## FrHCl$_{2}$ (space group Immm)
r2SCAN+rVV10 results
volume of the conventional unit cell (8 atoms): 276.7 Å³

## cubic NiS$_{2}$
MS2 results
volume of the conventional unit cell: 184.4 Å³
number of atoms in the cell: 12